formula; space group; theory; remark; formation energy [eV per atom]; lab value
Zr6SiGe5; C2; GAM; -; -0.80; -
C₁₂H₁₂N₆O₄; P1̄, triclinic; r2SCAN+rVV10; -; -0.13; -
BaYMn₂O₅; P4/mmm, tetragonal; r2SCAN+U; -; -2.84; -
MgZn₂HgS₄; I4̄, tetragonal; HSE06 hybrid DFT; -; -0.90; -
Ag₄Cu; I4/m, tetragonal; r2SCAN meta-GGA; -; 0.08; -
CaLa₂Ir₂; P4/mbm, tetragonal; r2SCAN meta-GGA; -; -0.60; -
LiCuCdSiSe₄; I4̄, tetragonal; HSEsol; -; -0.74; -
alpha-P₄S₃; -; HSE06 hybrid DFT; it relaxed far from the starting structure; -0.18; formation enthalpy -154.81 kJ/mol
MgNiAgIn; P4̄2m, tetragonal; MACE-MPA-0 (machine-learned potential); -; -0.14; -
NbIr; Pmma; GGA-PBEsol; -; -0.53; -
NbB₁₂; Fm3̄m, cubic; HSE06 hybrid DFT; doubtful: it includes the strain energy of another functional's geometry; -0.02; -
K3Y2CrSe6; C2/m; r2SCAN+rVV10; -; -1.71; -
Ti(CN₂)₂; Pbcn, orthorhombic; r2SCAN+rVV10; -; -0.46; -
CaTiN₂; Pmmn, orthorhombic; r2SCAN meta-GGA; -; -1.64; -
La₂TiN₂Se₂; I4/mmm, tetragonal; GGA-PBEsol; -; -1.86; -
Tm₂SiI₂; R3̄m, rhombohedral; r2SCAN+rVV10; -; -1.31; -
InGa₆N₇; R3m, rhombohedral; vdW-DF-C09; doubtful: it includes the strain energy of another functional's geometry; -0.65; -
BaTeO₄; P2₁/c, monoclinic; r2SCAN meta-GGA; -; -1.95; -
HfZr₂NbN₄; Pmmm, orthorhombic; HSE06 hybrid DFT; doubtful: it includes the strain energy of another functional's geometry; -1.71; -
CaPu2F11; Ibam; r2SCAN+U; -; -3.67; -
Zr₄C₃N; Pm3̄m, cubic; r2SCAN meta-GGA; -; -1.28; -
Cd4Sn3S7; Imm2; SCAN; doubtful: it includes the strain energy of another functional's geometry; -0.53; -
NdCo₄B₄; P4₂/n, tetragonal; r2SCAN meta-GGA; -; -0.39; -
Ca₃GeO₅; P4̄3m, cubic; AM05; -; -2.60; -
Mg₄Au₃Ga; P4/mmm, tetragonal; GGA-PBEsol; -; -0.49; -
Ca₃Ag₂; P3̄m1, trigonal; PET-MAD-S 1.6 (machine-learned potential); -; -0.20; -
CdHg₃S₄; P4̄3m, cubic; r2SCAN meta-GGA; -; -0.38; -
ZrNbRuC; P6̄m2, hexagonal; r2SCAN meta-GGA; -; -0.49; -
BaSrSi; Pnma, orthorhombic; MS-PBEl; doubtful: it includes the strain energy of another functional's geometry; -0.36; -
AgBaOH; P4/nmm; DFT-LDA; doubtful: it includes the strain energy of another functional's geometry; -1.27; -
FeSiB; C2/m, monoclinic; r2SCAN meta-GGA; -; -0.17; -
MnCoP; P4/nmm, tetragonal; RPA@PBEsol; doubtful: it includes the strain energy of another functional's geometry; -0.49; -